Er₅Tl₃ (I4/mcm) was studied in DFT (r2SCAN), where its small-sphere absorption in water over the 400–700 nm range equals 22 μm²/μm³ and its small-sphere absorption in water over the 700–1350 nm range equals 5.2 μm²/μm³. TaFe₂Rh (P4/mmm) was studied in DFT (r2SCAN) (remark: the magnetic order is undecided), where its site magnetic moment (max.) equals 3.03 μB, its net magnetization equals 1.07 T, its Fermi-level spin polarization magnitude equals 21 % and its lowest energy among non-FM spin configurations, referenced to FM equals 0.0 meV per magnetic atom. Within r²SCAN+rVV10, the (011) surface of RbAuUSe3 (Cmcm) (ending in Au over Se) is found to have a scalar surface stress ½ Tr f (positive if tensile) of 0.2 N/m. germanium-tellurium-selenium glass (43 at.% Ge, 21 at.% Te and 36 at.% Se) was studied in r²SCAN with HSE06's shift (remark: a learned potential made the glass; this method failed a lab check: Tauc gap, between like materials), where its computed optical band gap (Tauc) equals 0.831 eV. Nb₃Ru₂Mo₄ (P3̄m1) was studied in DFT (PBEsol), where its lowest zone-centre optic mode frequency (negative when imaginary) equals 114.1 1/cm, its phonon contribution to the basal-plane electrical resistivity at 300 K equals 47.19 micro-ohm cm, its c-axis electron-phonon resistivity at 300 K equals 29.65 micro-ohm cm, its electron-phonon coupling strength λ equals 0.917 and its electron mean free path at 300 K equals 2.529 nm. Sc₄CoZnAlGa (R3̄m) (periodic 2/2 multilayer) was studied in SevenNet-0 (machine-learned potential), where its cell volume per atom equals 18.0 A^3/atom. Ba₂Cu₂ZrS₅ (C2/m) was studied in r²SCAN shifted to the HSE06 gap, where its computed absorption edge offset above E_g equals 0.29 eV, its threshold energy for direct absorption of 10 per micrometer equals 2.63 eV, its coefficient of direct absorption for 589 nm light equals 2.5 per μm and its ideal solar cell efficiency for a 0.5 μm thick absorber with direct absorption only equals 21.8 %. Within r²SCAN+D3(BJ), C6FI2N3O6 (C2) (-1% uniaxial strain along [001]) is found to have an E(ε) − E(0) of 0.049 meV per atom and a σ (uniaxial, tension positive) of -0.102 GPa. C₈H₁₀N₂O₇S (P1̄) was studied in r²SCAN+rVV10 shifted to the HSE06 gap, where its refractive index at 589 nm for light polarized at 25° to a equals 1.55, its refractive index at 589 nm approximately along c* equals 1.81 and its RI at 589 nm (vibration direction 5° from b) equals 1.85. Within DFT (r2SCAN), Ca2GaNbO6 (C2/m) is found to have an electron DOS effective mass of 1.5 m0, an effective density of states in the conduction band at 300 K of 4.6e+19 per cm³, a ΔE to next CB of 0.08 eV, a hole mass of 1.9 m0, a density of states effective mass of holes of 3.2 m0 and an effective density of states in the valence band at 300 K of 1.4e+20 per cm³. In2N (I41/amd) (on the lattice of Sc2N) was studied in DFT (PBEsol), where its lowest zone-centre optic mode frequency (negative when imaginary) equals -196.8 1/cm. Within hybrid DFT (HSE06), an AcBr₂I(110) slab (Cmcm) (d_slab = 8.9 Å) is found to have a mean nearest-neighbour (NN) spacing of 3.117 Å, a height difference between the highest and lowest nuclei in the film of 8.074 Å and a separation of the closest pair of atoms of 3.007 Å. Within MACE-MPA-0 (machine-learned potential), CsAcSe₂ (P6₃/mmc) (biaxial ε_∥ = -0.8%, (112̄0) plane) is found to have an E(ε) − E(0) of 0.777 meV per atom and an average in-plane stress (tensile positive) of -0.391 GPa. Within r²SCAN+rVV10, V₂O₅·3H₂O (P1) is found to have a computed minimum vertical gap between the valence and conduction bands of 1.43 eV. Within DFT (r2SCAN), barium nonahydridorhenate (BaReH₉) (P6₃/mmc) is found to have an rms atomic displacement of barium per Cartesian direction at 298 K of 0.114 Å, an rms atomic displacement of rhenium per Cartesian direction at 298 K of 0.099 Å and an rms atomic displacement of hydrogen per Cartesian direction at 298 K of 0.195 Å. Hf₅S₈ (R3̄m) was studied in DFT (r2SCAN), where its computed band gap with SOC equals 0.00 eV.